{"formula": "Ba2SeH2", "sg": "P-3m1", "case": "(10-11)-oriented surface, d_slab = 10.4 Å", "xc": "HSE06", "computed band gap [eV]": 2.80}
{"formula": "ordered CaPbAs0.5P0.5", "sg": "P4mm", "xc": "PBEsol", "energy of formation [eV/atom]": -0.65}
{"formula": "RhPt2Al2", "sg": "P-3m1", "xc": "RPA@r2SCAN", "energy of formation [eV/atom]": -0.86}
{"formula": "amorphous Zn52Sn48 oxide", "xc": "r2SCAN+rVV10", "remark": "a learned potential made the glass", "density [g/cm³]": 6.22}
{"formula": "NbCoLaCaO6", "sg": "Pc", "xc": "r2SCAN+U", "Neel temperature [K]": 16, "mean field temperature [K]": 23, "Curie Weiss temperature [K]": -24, "magnon bandwidth [meV]": 4.0, "fastest magnon speed [km/s]": 2.8}
{"formula": "WNi3O6", "sg": "R3", "xc": "r2SCAN+U", "computed band gap [eV]": 2.78}
{"formula": "Cu3Au-type SnNi3", "case": "+3% isotropic strain within the (001) plane", "xc": "PBEsol", "remark": "without LO-TO splitting", "top optical phonon [cm-1]": 255}
{"formula": "ordered Ta0.5Nb1.5P3O12", "sg": "R3", "xc": "r²SCAN", "net moment [μB/atom]": 0.06}
{"formula": "Ni3SiB", "sg": "C2/m", "xc": "r²SCAN", "shear modulus [GPa]": 72.7, "Young's modulus [GPa]": 196, "Poisson ratio": 0.35, "density [g/cm³]": 7.28, "hydrostatic bulk modulus [GPa]": 208, "universal anisotropy index": 0.89}
{"formula": "Hf4In3", "sg": "P6/mmm", "xc": "r²SCAN", "remark": "metallic, and in good metals electrons carry most of the heat", "bulk over shear modulus": 1.41, "longitudinal sound speed [km/s]": 4.33, "transverse sound speed [km/s]": 2.61, "mean sound speed [km/s]": 2.89, "Debye temperature [K]": 309, "minimum lattice thermal conductivity [W/(m K)]": 0.69}
{"formula": "ordered Ba0.2Sr0.8O", "sg": "C2/m", "xc": "rigid-ion Morse (force field)", "lowest optical phonon at the zone centre (negative if imaginary) [cm⁻¹]": 78.77}
{"formula": "Ag2NiPd9", "sg": "P4/mmm", "xc": "PBEsol", "volume [Å³/atom]": 14.5}
{"formula": "ReWMoNbSe8", "sg": "Pmm2", "xc": "HSE06+D3(BJ)", "density of states within about 0.4 eV of the Fermi level [states/eV per atom]": 0.275}
{"formula": "Zn2MgCaO4", "sg": "I-42m", "xc": "r2SCAN shifted to the HSE06 gap", "refractive index at long wavelengths": 1.82, "electronic permittivity": 3.32, "refractive index at 589 nm": 1.86, "birefringence at long wavelengths": 0.029, "birefringence at 589 nm": 0.029, "Abbe number": 26}
{"formula": "Sc6Ga5Sb", "sg": "Cmmm", "xc": "r²SCAN", "field gradient Vzz (Sb) [×10²¹ V/m²]": -14.8, "field gradient's asymmetry (Sb)": 0.24, "quadrupole coupling size (Sb) [MHz]": 194, "highest NQR line (Sb) [MHz]": 57.6}
{"formula": "β-Al1.25In0.25Ga0.5O3/β-Al0.25In0.25Ga1.5O3 on β-Al1.25In0.25Ga0.5O3(001)", "xc": "a dielectric-dependent hybrid + spin-orbit coupling", "remark": "this method failed a lab check: barrier for holes", "hole barrier from the first layer into the second [eV]": -0.194}
{"formula": "NiCu5Au6", "sg": "Immm", "xc": "r²SCAN", "states at the Fermi level per eV per atom of its element (Ni 3d)": 0.90, "states at the Fermi level per eV per atom of its element (Cu 3d)": 0.10, "states at the Fermi level per eV per atom of its element (Au 5d)": 0.097}
{"formula": "RuHf6N", "sg": "P-1", "case": "Mössbauer hyperfine parameters of 99Ru", "xc": "r²SCAN", "isomer shift against Ru metal (Ru) [mm/s]": 0.08, "quadrupole coupling (Ru) [mm/s]": 1.05, "field gradient Vzz (Ru) [×10²¹ V/m²]": 13.6, "field gradient's asymmetry (Ru)": 0.11}
{"formula": "AgBa2O3", "sg": "Immm", "case": "substitutional C on the O site (next to 2 Ag), 1 in every 15 substituted", "xc": "HSE06", "remark": "doubtful: the cell isn't fully relaxed", "density of states within about 0.4 eV of the Fermi level [states/eV per atom]": 0.121}
{"formula": "In5CuSe8", "sg": "P-42m", "xc": "r²SCAN", "shear modulus [GPa]": 18, "Young's modulus [GPa]": 45}
{"formula": "AlPt5P", "sg": "P4/mmm", "xc": "r²SCAN", "plasma energy (a) [eV]": 2.8, "plasma energy (c) [eV]": 3.5}
{"formula": "PtBa4O6", "sg": "R-3c", "case": "(10-11)-oriented surface, O-terminated, with 2 Ba beneath, from the bulk band edges", "xc": "r²SCAN", "surface electron affinity [eV]": 0.22}
{"formula": "SrGe2As2", "sg": "P42mc", "xc": "r2SCAN+rVV10", "elastic constant (C11) [GPa]": 125, "elastic constant (C12) [GPa]": 14.9, "elastic constant (C13) [GPa]": 26.9, "elastic constant (C33) [GPa]": 95.9, "elastic constant (C44) [GPa]": 26.5, "elastic constant (C66) [GPa]": 15.6}
{"formula": "Ag2CaSe2", "sg": "I4/mmm", "xc": "PBEsol", "lowest optical phonon at the zone centre (negative if imaginary) [cm⁻¹]": 43.66, "onset of strong absorption (10 per μm) [eV]": 1.428, "reflectance at 589 nm [%]": 36.59, "refractive index at 589 nm": 3.372, "extinction coefficient at 589 nm": 1.469, "refractive index at 193 nm": 1.885}